Rh$_{3}$Pd$_{2}$ in R$\bar{3}$m, #166 was studied in DFT-r2SCAN, where its field gradient Vzz (Pd) equals 1.72 ×10²¹ V/m², its field gradient's asymmetry (Pd) equals 0.00, its quadrupole coupling size (Pd) equals 27.5 MHz and its highest NQR line (Pd) equals 8.24 MHz. Within HSEsol, K4Nb2S11 in Pca21 is found to have a theoretical least direct gap of 2.25 eV. I4/mmm TiAl3(112) on Pmc21 AlInN2(010) [wurtzite (10-10)] was studied in r2SCAN+rVV10 (remark: this method failed a lab check: work of separation), where its work of separation equals 2.30 J/m². The lanthanum vacancy in orthorhombic La$_{2}$TiO$_{5}$ (Wyckoff position 4c at (0.14, 0.25, 0.56)) was studied in r2SCAN with HSE06 band edges (remark: further charges may be stable), where its unpaired electrons (charge +3) equals 2, its unpaired electrons (charge +2) equals 1, its unpaired electrons (charge 0) equals 1, its unpaired electrons (charge -1) equals 0.00 and its unpaired electrons (charge -3) equals 0.00. Within DFT-r2SCAN, Th$_{4}$Si$_{3}$S in I4/mmm, #139 is found to have a formation energy of -1.10 eV per atom. Ti$_{2}$Te$_{3}$ in P$\bar{1}$, #2 was studied in r2SCAN+rVV10, where its theoretical band gap with spin-orbit coupling equals 0.00 eV. A chemically disordered alloy of YV$_{0.25}$As$_{0.75}$O$_{4}$ in I4$_{1}$/amd, #141 was studied in DFT-r2SCAN, where its mean nearest neighbour distances (V–O) equals 1.71 Å and its mean nearest neighbour distances (As–O) equals 1.69 Å. Within r2SCAN with HSE06 band edges, a fluorine atom occupying an oxygen lattice site in Y$_{2}$Hf$_{2}$O$_{5}$Se$_{2}$ in I4/mmm, #139 (8g site at (0, 0.5, 0.1), under growth conditions most favorable to the defect) is found to have a formation energy with Fermi level at valence band top (charge 0) of 1.37 eV and a formation energy with Fermi level at valence band top (charge -1) of 3.61 eV. NiAs-type scandium monotelluride (under biaxial strain of +2% in the (11$\bar{2}$0) plane, other dimensions fixed) was studied in DFT (LDA), where its density of states within about 0.2 eV of the Fermi level equals 0.836 states/eV per atom, its mean Fermi velocity equals 3.044 10⁵ m/s, its energy relative to the unstrained cell equals 10.87 meV/atom and its mean in-plane stress, positive in tension equals 3.417 GPa. Y3Te2Se in P-3m1 was studied in DFT-r2SCAN, where its lowest optical phonon at the zone centre (negative if imaginary) equals 85.94 cm⁻¹. Zr–Hf–Al–O glass (20.5 at.% Zr, 8.5 at.% Hf, 5.1 at.% Al and 65.8 at.% O) was studied in r2SCAN+rVV10 (remark: a learned potential made the glass), where its mean Born charge (Al) equals 3.05 e, its mean Born charge (Hf) equals 5.05 e, its mean Born charge (O) equals -2.47 e and its mean Born charge (Zr) equals 5.06 e. Ti$_{3}$Ru in P4/mmm, #123 was studied in MN15-L, where its density of states within about 0.2 eV of the Fermi level equals 1.108 states/eV per atom and its mean Fermi velocity equals 2.852 10⁵ m/s.